formula & space group & functional & result \\
\hline
SrGdCuSe2S & Cmcm, No. 63 & DFT-r2SCAN & volume of the conventional unit cell 567.1 Å³; number of atoms in the cell 24 \\
strontium hydride bromide & P4/nmm, No. 129 & DFT-PBE & volume of the conventional unit cell (Z = 2) 133.7 Å³ \\